{"formula": "CaRhBi2", "sg": "P4/nmm, no. 129", "xc": "r²SCAN", "remark": "the magnetic order is undecided", "net magnetic moment [μB per formula unit]": 0.38}
{"formula": "FeRh2Zn", "sg": "Fm-3m", "xc": "r²SCAN", "net magnetic moment [μB per formula unit]": 4.41}
{"formula": "PbMgZn3Cl12", "sg": "P312, no. 149", "xc": "rev-vdW-DF2", "net magnetic moment [μB per formula unit]": 0.00}
{"formula": "CuSc5Hf2Ta8O32", "sg": "P2, no. 3", "xc": "HSE", "net magnetic moment [μB per formula unit]": 0.00}
{"formula": "SrEu2Zn", "sg": "P4/mmm, no. 123", "xc": "r2SCAN+rVV10", "net magnetic moment [μB per formula unit]": 0.00}
{"formula": "BeClF", "sg": "Cmc2_1, no. 36", "xc": "r²SCAN", "net magnetic moment [μB per formula unit]": 0.00}
{"formula": "PtNi2Co3", "sg": "P4/mmm, no. 123", "xc": "r2SCAN+rVV10", "remark": "another spin order may be lower", "net magnetic moment [μB per formula unit]": 7.53}
{"formula": "LaAsP4", "sg": "P-1, no. 2", "xc": "r²SCAN", "net magnetic moment [μB per formula unit]": 0.00}
{"formula": "FeCoNi2", "sg": "P4/mmm, no. 123", "xc": "r²SCAN", "net magnetic moment [μB per formula unit]": 5.98}
{"formula": "LiSiBO4", "sg": "R3, no. 146", "xc": "r²SCAN", "net magnetic moment [μB per formula unit]": 0.00}
{"formula": "Mn3Rh2Ir2", "sg": "I4/mmm, no. 139", "xc": "GGA-PBE", "net magnetic moment [μB per formula unit]": 0.00}
{"formula": "NdPdGa6", "sg": "P4/mmm, no. 123", "xc": "HSE", "remark": "another spin order may be lower", "net magnetic moment [μB per formula unit]": 3.63}
{"formula": "BaLuCuCoO5", "sg": "P4mm, no. 99", "xc": "HSE", "remark": "doubtful: the run may have ended in a false, metastable or unconverged electronic or spin state; another spin order may be lower", "net magnetic moment [μB per formula unit]": 4.04}
{"formula": "RuNi2Cu2", "sg": "I4/mmm, no. 139", "xc": "vdW-DF-C09", "remark": "another spin order may be lower", "net magnetic moment [μB per formula unit]": 1.1}
{"formula": "Ca4Ru8B7", "sg": "Pm", "xc": "r²SCAN", "net magnetic moment [μB per formula unit]": 0.00}
{"formula": "1T-SiTe2", "xc": "r2SCAN+D4", "net magnetic moment [μB per formula unit]": 0.00}